DFT results

Formula, Space group, Theory, Result
Ge3C, "P3m1, no. 156", r²SCAN+D3(BJ), volume of the unit cell (8 atoms) 136.3 Å³
ZrRuBi, P-62m, PET-OMat-S (machine-learned potential), cell volume (9 atoms) 184.2 Å³; volume per atom 20.47 Å³
Ti5Cu, "P4/mmm, no. 123", DFT (LDA), cell volume 90.69 Å³; number of formula units Z 1
NiMn7O16, P2/m, DFT-r2SCAN, conventional cell volume 218.2 Å³; number of atoms in the cell 24
Co6Al5Ge, Cmmm, DFT-r2SCAN, unit-cell volume 274.6 Å³; number of formula units Z 2
Sr4ZnTl, "P4/mmm, no. 123", DFT-r2SCAN, unit cell volume (6 atoms) 234.2 Å³; volume per atom 39.04 Å³
LuNiC2, "Amm2, no. 38", PBE+D3, unit-cell volume (8 atoms) 90.40 Å³; volume per atom 11.30 Å³
Au4Cu2Li3, "C2/m, no. 12", r²SCAN+SOC, volume of the conventional unit cell (18 atoms) 262.9 Å³